First-principles data

| formula | space group | system | theory | result |
|---|---|---|---|---|
| wolframite-type GaTaO4 | P2/c | (010) surface, ending in 2 O over Ga | DFT (r2SCAN) | energy of filled surface states above the top of the valence band 0.14 eV; direction-averaged surface stress (tensile positive) 2.4 N/m |
| erniggliite (Tl2SnAs2S6) | - | (10-11) surface plane, S-terminated, with Tl beneath | r²SCAN+rVV10 | energy of filled surface states above the top of the valence band 0.14 eV; direction-averaged surface stress (tensile positive) 0.6 N/m |
| Y2O2(CN2) | P63/mmc | (10-10) surface plane, terminated by half a plane of CN2, with YO beneath | DFT (r2SCAN) | energy of filled surface states above the top of the valence band 0.47 eV; depth of empty surface states below the conduction band minimum 0.11 eV; direction-averaged surface stress (tensile positive) 1.4 N/m |
| Sr3Pt2O6 | C2/c | (111) surface, ending in Sr over Sr and 2 O | DFT (r2SCAN) | energy of filled surface states above the top of the valence band 0.14 eV; direction-averaged surface stress (tensile positive) 1.0 N/m |
| RbNiBr3 | P63/mmc | (11-20) surface plane, Br-terminated, with RbNiBr beneath | r²SCAN+U+rVV10 | energy of filled surface states above the top of the valence band 0.39 eV; direction-averaged surface stress (tensile positive) -0.1 N/m |
| As2S3O12 | P21/c | (10-2) surface plane, O-terminated, with half a plane of O and O beneath | r²SCAN+rVV10 | energy of filled surface states above the top of the valence band 0.46 eV; direction-averaged surface stress (tensile positive) 0.5 N/m |
| Ta2NbO7F | Cmmm | (100) surface plane, terminated by 2 O, with Ta2NbO3F beneath | DFT (r2SCAN) | energy of filled surface states above the top of the valence band 0.16 eV; direction-averaged surface stress (tensile positive) 4.2 N/m |
| BaYF5 | C2/c | (001) surface, ending in F over F and BaYF | DFT (r2SCAN) | energy of filled surface states above the top of the valence band 0.45 eV; depth of empty surface states below the conduction band minimum 0.53 eV; direction-averaged surface stress (tensile positive) 1.2 N/m |
| Rb4Mg3H10 | Cmce | (001) surface, ending in half a plane of H over Mg | DFT (r2SCAN) | energy of filled surface states above the top of the valence band 0.17 eV; direction-averaged surface stress (tensile positive) -0.1 N/m |
| Y6IrO12 | R-3 | (10-11) surface, ending in O over O and Y | DFT (r2SCAN) | energy of filled surface states above the top of the valence band 0.41 eV; direction-averaged surface stress (tensile positive) -1.1 N/m |
| VO2 | P4/ncc | (110) surface plane, terminated by 2 O, with VO beneath | r²SCAN+U | energy of filled surface states above the top of the valence band 0.29 eV; direction-averaged surface stress (tensile positive) 4.5 N/m |
| Sr2YInS5 | Cmc21 | (010) surface plane, S-terminated, with In beneath | DFT (r2SCAN) | energy of filled surface states above the top of the valence band 0.54 eV; direction-averaged surface stress (tensile positive) 0.3 N/m |
| Ca4O(PO4)2 | P21 | (100) surface plane, Ca-terminated, with CaO, 2 O and O beneath | DFT (r2SCAN) | energy of filled surface states above the top of the valence band 0.84 eV; depth of empty surface states below the conduction band minimum 1.23 eV; direction-averaged surface stress (tensile positive) 0.7 N/m |
| SrV2O(PO4)2 | Pnma | (001) surface, ending in O over O and VO2P | r²SCAN+U | energy of filled surface states above the top of the valence band 0.11 eV; direction-averaged surface stress (tensile positive) 0.6 N/m |
| LaB3O6 | C2/c | (10-1) surface, ending in 2 O over B | DFT (r2SCAN) | energy of filled surface states above the top of the valence band 0.35 eV; depth of empty surface states below the conduction band minimum 0.27 eV; direction-averaged surface stress (tensile positive) 1.7 N/m |
| KNiCl3 | P63cm | (10-10) surface, ending in Cl over KNiCl | r²SCAN+U | energy of filled surface states above the top of the valence band 0.46 eV; direction-averaged surface stress (tensile positive) -0.1 N/m |